{"formula": "melt-quenched amorphous La0.51Al0.37Si0.12O1.56", "xc": "HSE06", "remark": "a learned potential made the glass", "computed gap with tail states [eV]": 5.197}
{"formula": "amorphous Si–Ti–O (31.3 at.% Si, 2 at.% Ti and 66.7 at.% O)", "xc": "HSE06", "remark": "a learned potential made the glass", "computed gap with tail states [eV]": 5.576}